DFT results

PbTe (Pm-3m)
functional: OFR2
cell volume V (2 atoms): 60.58 Å³

cubic BaTiO3 (Pm-3m)
functional: PET-MAD-S 1.6 (machine-learned potential)
cell volume V (5 atoms): 63.70 Å³
volume per atom: 12.74 Å³

CsTl2TeSe (No. 11)
functional: r2SCAN+rVV10
cell volume V (10 atoms): 381.1 Å³

PtCo4Al5 (No. 83)
functional: EAM (force field)
remark: doubtful: it relaxed to a cell whose proportions differ from the given one's by over 8%
cell volume V (Z = 1): 136.8 Å³

BiNS2Cl6 (Immm)
functional: rev-vdW-DF2
cell volume V (20 atoms): 520.4 Å³
volume per atom: 26.02 Å³

ScAlO3 (No. 8)
functional: SevenNet-l3i5 (machine-learned potential)
cell volume V: 228.5 Å³
number of formula units Z: 4

zircon-type ScVO4
functional: LDA
cell volume V: 267.9 Å³
number of atoms in the cell: 24

MgSiN2 (No. 166)
functional: PBE+D3(BJ)
cell volume V (hexagonal axes, 12 atoms): 101.0 Å³
volume per atom: 8.416 Å³

AuCu3-type LaPd3
functional: BEEF-vdW
cell volume V: 78.04 Å³
number of atoms in the cell: 4

Ba2MgPd4Ga3 (P-4m2)
functional: r2SCAN
cell volume V: 216.8 Å³
number of formula units Z: 1

TiNb2Mo3 (Cmmm)
functional: MACE-MPA-0 (machine-learned potential)
cell volume V (12 atoms): 200.3 Å³

Mo3Sn (No. 123)
functional: HSE06
cell volume V: 65.68 Å³
number of formula units Z: 1

Lu3GaAlN5 (I4mm)
functional: HSE06
cell volume V: 239.7 Å³
number of formula units Z: 2
volume per atom: 11.98 Å³

W2Ru5Ir (No. 38)
functional: HSEsol+SOC
cell volume V: 218.2 Å³
number of formula units Z: 2

In3GaBNP4 (Cm)
functional: PET-OMAD-S (machine-learned potential)
cell volume V (Z = 2): 376.6 Å³

Cu2InSe2S (No. 9)
functional: r2SCAN
cell volume V: 524.2 Å³
number of formula units Z: 4
volume per atom: 21.84 Å³